First-principles data

La3O3(BO3) (space group Pmn21); r2SCAN; magnetic moment 0.00 μB per formula unit